First-principles data

With PBEsol+DMFT, we obtain for Mo3Co3Cu in R3m an electronic specific heat coefficient of 28.175 mJ/(mol K²).
Calculations on Al₅CoPt₄ in No. 123 (+1.5% shear strain between [001] and [100]) with PBEsol+DMFT yield an electronic specific heat coefficient of 13.54 mJ/(mol K²).
With r²SCAN+rVV10, we obtain for YbCePo₃ in No. 63 a cohesive energy of 4.07 eV atom⁻¹, a DOS at E_F of 1.19 per eV per atom, an unenhanced Sommerfeld coefficient γ of 14.00 mJ/(mol K²) and a ρ of 8.87 g/cc.
Calculations on amorphous Y–Zr–Hf–O (15.4 at.% Y, 15.4 at.% Zr, 5 at.% Hf and 64.1 at.% O) with r²SCAN+rVV10 (remark: a learned potential made the glass) yield a lattice vibrational entropy at 300 K of 2.43 k_B per atom and a zero-point vibrational energy of 64.1 meV/atom.
Calculations on InMnRh₂ in No. 123 with r2SCAN yield an E_hull of 27 meV/atom, a cohesive energy of 4.63 eV atom⁻¹, a DOS at E_F of 0.27 per eV per atom, an unenhanced Sommerfeld coefficient γ of 2.56 mJ/(mol K²) and a ρ of 10.22 g/cc.
With PBEsol+DMFT, we obtain for Cu₂ZnAu₃Ni₆ in No. 12 an electronic specific heat coefficient of 82.60 mJ/(mol K²).
With r²SCAN, quasi-harmonic to first order, at constant pressure, with the electrons' part, if any, we obtain for CaB₂C₁₄ in No. 65 a C_P (r²SCAN, T = 300 K) of 167 J/(mol K).
Calculations on rhombohedral V₂O₃ with PBEsol+DMFT yield an electronic specific heat coefficient of 45.685 mJ/(mol K²).
With r2SCAN, we obtain for ZnRh₆Mg₅ in No. 71 an E_hull of 0.0 meV/atom, a cohesive energy of 4.02 eV atom⁻¹, a DOS at E_F of 0.48 per eV per atom, an unenhanced Sommerfeld coefficient γ of 13.7 mJ/(mol K²) and a ρ of 7.69 g/cc.
Calculations on Ta2NbRe4 in C2/m with PBEsol+DMFT yield an electronic specific heat coefficient of 10.857 mJ/(mol K²).
Calculations on PdZr₂Si₂ in No. 71 (at 6 GPa) with PBEsol+DMFT yield an electronic specific heat coefficient of 6.865 mJ/(mol K²).
Calculations on GaInSr₄ in No. 2 with r2SCAN yield an E_hull of 47 meV/atom, a cohesive energy of 2.42 eV atom⁻¹, a DOS at E_F of 0.44 per eV per atom, an unenhanced Sommerfeld coefficient γ of 6.18 mJ/(mol K²) and a ρ of 3.68 g/cc.
Calculations on Al₇ScN₈ in No. 8 with r2SCAN yield a mean atomic volume V_at (T = 300 K) of 10.97 Å3/atom, a density at 300 K of 3.27 g/cc, a static bulk modulus of 198 GPa, a bulk modulus of elasticity at 0 K of 193 GPa, a bulk modulus of elasticity at 300 K of 193 GPa and a heat capacity C_p at 300 K of 251 J/(mol K).
With harmonic phonons (r²SCAN+U, with PBEsol+U's Born charges), we obtain for CuBe4O5 in P42/mmc a vibrational heat capacity C_v at 298 K from r2SCAN+U harmonic phonons of 140 J/(mol K).
With r²SCAN+U, we obtain for CrAg₃Cl₂F₆ in No. 12 an E_hull of 18 meV/atom, a DOS at E_F of 0.26 per eV per atom, an unenhanced Sommerfeld coefficient γ of 7.3 mJ/(mol K²) and a ρ of 4.91 g/cc.
With r2SCAN, we obtain for Zn₂AuSc₃ in No. 123 an E_hull of 4 meV/atom, a cohesive energy of 3.64 eV atom⁻¹, a DOS at E_F of 0.66 per eV per atom, an unenhanced Sommerfeld coefficient γ of 9.36 mJ/(mol K²), a ρ of 6.83 g/cc and an E_form (SOC) of -0.579 eV atom⁻¹.